| compound | symmetry | case | functional | remark | result |
|---|---|---|---|---|---|
| AuBaLaSe2Te | Cmcm | Se vacancy, in the growth that favours it most | r2SCAN+rVV10 with HSE06 band edges | further charges may be stable | formation energy at the VBM for charge state +2 1.39 eV; formation energy at the VBM for charge state +1 1.75 eV; formation energy at the VBM for charge state 0 1.83 eV |
| Ba4TiSb4 | P42/nmc | interstitial Sb, in the growth that favours it most | r2SCAN+rVV10 with HSE06 band edges | further charges may be stable | formation energy at the VBM for charge state +3 0.90 eV; formation energy at the VBM for charge state +2 0.96 eV; formation energy at the VBM for charge state +1 1.04 eV; formation energy at the VBM for charge state 0 1.58 eV; formation energy at the VBM for charge state -1 2.37 eV |
| silver beryllium tin selenide Ag2BeSnSe4 | I-4 | Be vacancy, in the growth that favours it most | r2SCAN+rVV10 with HSE06 band edges | further charges may be stable | formation energy at the VBM for charge state +1 1.37 eV; formation energy at the VBM for charge state -2 2.24 eV |
| strontium copper oxide SrCu2O2 | I41/amd | Co substitutional on Cu, in the growth that favours it most | r2SCAN with HSE06 band edges | - | formation energy at the VBM for charge state +1 0.41 eV; formation energy at the VBM for charge state -1 4.64 eV; formation energy at the VBM for charge state -2 8.37 eV; formation energy at the VBM for charge state -3 11.75 eV |
| Ag2AsCuO4 | P1 | H in an interstitial position, in the growth that favours it most | r2SCAN with HSE06 band edges | - | formation energy at the VBM for charge state +1 0.27 eV; formation energy at the VBM for charge state 0 1.25 eV; formation energy at the VBM for charge state -1 2.96 eV |
| B4C (tetraboron carbide) | Cm | Si substitutional on C, site 2a at 0.2 0 0.99, in the growth that favours it most | r2SCAN with HSE06 band edges | - | formation energy at the VBM for charge state 0 0.97 eV; formation energy at the VBM for charge state -1 4.83 eV; formation energy at the VBM for charge state -2 8.74 eV |
| F22O2SrZr6 | P63mc | Zr-on-Sr antisite, in the growth that favours it most | r2SCAN with HSE06 band edges | further charges may be stable; The perfect crystal gains by a distortion that a defect or a carrier set off in another calculation, so it is probably unstable at 0 K, and these numbers are for the undistorted form | formation energy at the VBM for charge state +2 -9.51 eV |
| ordered Ga0.25Al0.75As | P-43m | As vacancy, in the growth that favours it most | r2SCAN with HSE06 band edges | further charges may be stable | formation energy at the VBM for charge state -3 8.73 eV |
| barium platinum titanium oxide Ba4PtTi2O10 | Cmce | K substitutional on Ba, site 8f at 0 0.23 0.1, in the growth that favours it most | r2SCAN with HSE06 band edges | further charges may be stable | formation energy at the VBM for charge state 0 0.71 eV; formation energy at the VBM for charge state -1 1.46 eV |
| GeSb4S7 | P21/m | F on S's site, site 2e at 0.39 0.25 0.04, in the growth that favours it most | r2SCAN+rVV10 with HSE06 band edges | - | formation energy at the VBM for charge state +1 -0.57 eV; formation energy at the VBM for charge state -1 2.19 eV |
| bismuth indium sulfide BiIn3S4 | Cc | In-on-Bi antisite, in the growth that favours it most | r2SCAN+rVV10 with HSE06 band edges | - | formation energy at the VBM for charge state +2 -1.87 eV; formation energy at the VBM for charge state +1 -0.71 eV; formation energy at the VBM for charge state 0 0.48 eV |
| barium oxide Ba4O3 | P-43m | O vacancy, in the growth that favours it most | r2SCAN+rVV10 with HSE06 band edges | further charges may be stable | formation energy at the VBM for charge state +2 0.69 eV; formation energy at the VBM for charge state 0 0.09 eV; formation energy at the VBM for charge state -2 1.30 eV |
| MgGeP2 | I-42d | Ge on Mg's site, in the growth that favours it most | r2SCAN with HSE06 band edges | - | formation energy at the VBM for charge state +2 -0.76 eV; formation energy at the VBM for charge state +1 0.27 eV; formation energy at the VBM for charge state 0 1.58 eV; formation energy at the VBM for charge state -1 3.88 eV; formation energy at the VBM for charge state -2 6.11 eV |